r2SCAN+rVV10 predicts that rhombohedral Pt<sub>2</sub>S<sub>3</sub> (platinum sesquisulfide) in R-3m (at T = 300 K) has a median free path (heat carriers) of 170 nm, a median speed (heat carriers) of 2.6 km/s and a median lifetime (heat carriers) of 47 ps. r²SCAN predicts that Zr7Co2Au2 in Imm2 has a states at the Fermi level of 0.78 per eV per atom. r²SCAN gives orthorhombic Zn<sub>2</sub>SrBaO<sub>4</sub> in Pmn2<sub>1</sub> a mean electronic relative permittivity of 4.009 and a long-wavelength refractive index (mean over directions) of 2.002. r²SCAN predicts that MgAu4Al2 in P63/mmc has a permittivity at 633 nm (ε1) of -25 and a permittivity at 633 nm (ε2) of 32. r2SCAN+rVV10 shifted to the HSE06 gap predicts that monoclinic Li<sub>2</sub>TeO<sub>3</sub> (lithium tellurite) in C2/c has a refractive index at 589 nm (at 28° from c) of 1.77, a refractive index at 589 nm (along b) of 1.92 and a refractive index at 589 nm (at 22° from a) of 1.93. r²SCAN gives tetragonal PtRh<sub>2</sub>Y<sub>3</sub> in P4/mmm a shear modulus of 34.8 GPa, a Young's modulus of 95.1 GPa, a Poisson ratio of 0.37, a density of 9.09 g/cm³, a hydrostatic bulk modulus of 118 GPa and a universal anisotropy index of 0.10. HSE12 gives Co4FePtNi12 in P-1 (+1% uniaxial strain along [100]) a magnetic moment of 1.2 μB/atom. r2SCAN+rVV10 gives rhombohedral Pt<sub>4</sub>PdTe<sub>8</sub> in R-3m a states at the Fermi level of 0.39 per eV per atom. r²SCAN predicts that tetragonal AlBAs<sub>2</sub> in P-4m2 ((001) in-plane biaxial strain of -1%) has a lowest optical phonon at the zone centre (negative if imaginary) of 130.8 cm⁻¹, a mean lattice thermal conductivity at 300 K of 91.69 W/(m K), a lattice thermal conductivity across the c axis at 300 K of 96.21 W/(m K), a lattice thermal conductivity along the c axis at 300 K of 82.64 W/(m K) and a mean lattice thermal conductivity at 300 K with a single isotope of each element of 92.90 W/(m K). r²SCAN gives trigonal PdLiIO<sub>6</sub> in P-31c a mean Bader charge (Li) of 0.93 e, a mean Bader charge (Pd) of 1.53 e, a mean Bader charge (I) of 3.54 e and a mean Bader charge (O) of -1.00 e. r²SCAN predicts that tetragonal SnNi<sub>2</sub>Ho<sub>2</sub> in P4/mbm has a resistivity times mean free path along worst axis of 19.7 ×10⁻¹⁶ Ω m². r²SCAN predicts that monoclinic CrRbIO<sub>6</sub> in C2 has an energy above hull of 67 meV/atom, a cohesive energy of 3.77 eV/atom, a density of 4.20 g/cm³ and a formation energy with spin-orbit coupling of -1.252 eV/atom. r²SCAN predicts that rhombohedral Co<sub>4</sub>VGe<sub>2</sub> in R-3m has an electrons per atom (filled shells, V 3d) of 4.0, a band centre from the Fermi level (filled shells, V 3d) of -2.94 eV, an electrons per atom (filled shells, Co 3d) of 7.9, a band centre from the Fermi level (filled shells, Co 3d) of -2.09 eV, an electrons per atom (filled shells, Ge 4s) of 1.4 and a band centre from the Fermi level (filled shells, Ge 4s) of -9.90 eV. r²SCAN gives cubic InPdIrZr in F-43m a wavelength (dip in reflectance) of 540 nm and a reflectance (dip in reflectance) of 40 %. r2SCAN+rVV10 gives tetragonal CdHg<sub>2</sub>MgSe<sub>4</sub>(110) surface in I-42m (terminated by MgCdSe<sub>2</sub> over Hg<sub>2</sub>Se<sub>2</sub>, from the bulk band edges) a surface electron affinity of 5.1 eV. HSE06 gives monoclinic MnTl<sub>2</sub>Cl<sub>4</sub> in P2<sub>1</sub>/m a calculated least direct gap of 4.46 eV and a calculated band gap with spin-orbit coupling of 4.04 eV. HSE06 gives orthorhombic CrNa<sub>2</sub>H<sub>5</sub> in Pnma a calculated least direct gap of 4.80 eV. r²SCAN gives tetragonal CuPd<sub>2</sub>Fe in P4/mmm a largest atomic moment of 3.51 μB, a magnetisation of 0.00 T, a size of the spin polarisation at Fermi level of 0.00 % and a lead of parallel spins over the best other order of -56 meV per magnetic atom. r²SCAN predicts that tetragonal ordered Zr<sub>2.5</sub>Ti<sub>0.5</sub>Au in P-4m2 has an electrons per atom (filled shells, Zr 4d) of 3.2, a band centre from the Fermi level (filled shells, Zr 4d) of -1.42 eV, an electrons per atom (filled shells, Ti 3d) of 2.8, a band centre from the Fermi level (filled shells, Ti 3d) of -0.98 eV, an electrons per atom (filled shells, Au 5d) of 9.4 and a band centre from the Fermi level (filled shells, Au 5d) of -5.15 eV. HSE06+SOC gives conduction electrons in wurtzite-stannite HgCu<sub>2</sub>GeS<sub>4</sub> in Pmn2<sub>1</sub> a highest power factor over relaxation time (300 K) of 1.5 ×10¹⁰ W/(m K² s), a highest power factor over relaxation time (600 K) of 4.2 ×10¹⁰ W/(m K² s) and a highest power factor over relaxation time (900 K) of 7.6 ×10¹⁰ W/(m K² s). r2SCAN+rVV10 gives C22H18Cl2N2Pd in P-1 a bulk over shear modulus of 2.42, a longitudinal sound speed of 3.14 km/s, a transverse sound speed of 1.62 km/s, a mean sound speed of 1.81 km/s, a Debye temperature of 246 K and a minimum lattice thermal conductivity of 0.74 W/(m K). r2SCAN+U shifted to the HSE06 gap predicts that orthorhombic Fe<sub>3</sub>OF<sub>5</sub> in Pmn2<sub>1</sub> has a calculated onset above band gap of 1.46 eV, an onset of direct absorption at 10 per μm of 2.79 eV, a direct absorption at 589 nm of 0.73 per μm and an efficiency of an ideal solar cell 0.5 μm thick by direct absorption of 7.1 %. r2SCAN+rVV10 with HSE06 band edges gives ScNiBi(110) deposited on cubic GeTe(100) a valence offset (film less substrate) of -0.0392 eV and a conduction offset (film less substrate) of -0.116 eV. r²SCAN predicts that cubic ordered GaAs<sub>0.25</sub>P<sub>0.75</sub>(100) surface in P-43m (terminated by half a plane of Ga over 2 P, from the bulk band edges) has a surface ionization energy of 5.0 eV.